First-principles data

| formula | space group | functional | remark | result |
|---|---|---|---|---|
| SrNdCuS3 | #62 | DFT-r2SCAN | - | unit cell volume (Z = 4) 552.5 Å³ |
| Co2Sb3 | R-3c | PET-OMat-S (machine-learned potential) | - | unit cell volume (hexagonal axes) 584.6 Å³; number of formula units Z 6 |
| Nb6AlBi | #129 | DFT-r2SCAN | - | unit cell volume (Z = 2) 312.3 Å³ |
| Eu2IrPt | Amm2 | DFT-r2SCAN | - | unit cell volume 189.6 Å³; number of formula units Z 2 |
| 2H-AgInO2 | - | WC | - | unit cell volume 119.4 Å³; number of formula units Z 2 |
| Na2CuAlP2 | #72 | vdW-DF3-opt2 | - | unit cell volume 429.8 Å³; number of formula units Z 4; volume per atom 17.91 Å³ |
| rock-salt MnTe | #225 | DFT (LDA) | not the ground state | unit cell volume (8 atoms) 163.3 Å³ |
| Re3MoO12 | #229 | PET-OMAD-S (machine-learned potential) | - | unit cell volume 424.7 Å³; number of atoms in the cell 32 |
| Mn3Co2IrSi6 | #12 | MACE-MPA-0 (machine-learned potential) | - | unit cell volume 261.7 Å³; number of atoms in the cell 24; volume per atom 10.90 Å³ |
| YLu2F3Br6 | C2/m | rVV10 | - | unit cell volume (Z = 2) 664.5 Å³ |
| CaNiO3 | #186 | DFT-r2SCAN | - | unit cell volume 112.2 Å³; number of formula units Z 2 |
| GaAl6P2As5 | #44 | DFT-PBEsol | - | unit cell volume 620.4 Å³; number of atoms in the cell 28 |